First-principles data

r²SCAN+rVV10 run on C19H19NO in Cc, no. 9 finished: Vzz at the O nucleus = 16.8 ×10²¹ V/m², O-site field-gradient asymmetry parameter = 0.99, modulus of the oxygen nuclear quadrupole coupling e²Qq/h = 10.4 MHz, frequency of the uppermost O NQR line = 2.75 MHz, Vzz at the N nucleus = -9.82 ×10²¹ V/m², N-site field-gradient asymmetry parameter = 0.32
HSE06+SOC run on Mg0.25Zn0.75O/ZnO on GaN(10−10) finished: band offset CBM(ZnO) − CBM(Mg0.25Zn0.75O) = -0.318 eV, calculated energy gap of Mg0.25Zn0.75O = 3.029 eV, calculated energy gap of ZnO = 2.475 eV
r²SCAN+rVV10 run on Rh (111) on top of rutile-structured SnO2 (110) (remark: this method failed a lab check: a work of adhesion's change between two substrates) finished: interfacial cleavage energy = 1.89 J m-2, Wad (capped at 2γ_metal) = 1.89 J m-2, contact angle = 107 degrees
GFN1-xTB (tight binding) run on Bi2Te3 (bismuth telluride) in P-3m1, no. 164, +2% biaxial strain parallel to (0001), zero out-of-plane strain finished: energy relative to the unstrained structure = 6.512 meV atom⁻¹, direction-averaged in-plane stress σip (positive for tension) = 1.739 GPa
DFT-r2SCAN run on D019 Ni3In, uniaxially strained by -0.8% along [0001] finished: V/N = 12.6 Å3/atom
r²SCAN+U run on Fe6O7F5 in Pm, no. 6 finished: energy above hull (E_hull) = 47 meV atom⁻¹, density = 4.59 g/cc
DFT-r2SCAN run on SrInRhO4 in Pmc2_1, no. 26 finished: energy above the lowest-energy combination of other phases = 14 meV atom⁻¹, atomization energy per atom = 4.91 eV/atom
DFT-r2SCAN run on NaCaPt2P2 in Pmc2_1, no. 26 finished: Ca 3d contribution to N(EF) in states per eV per Ca atom = 0.17, Pt 5d contribution to N(EF) in states per eV per Pt atom = 0.28, P 3p contribution to N(EF) in states per eV per P atom = 0.49